Simulation summary

Within r2SCAN meta-GGA, Na2CaEuF8 (I-4m2) is found to have a net spin moment of 0.4 μ_B/atom.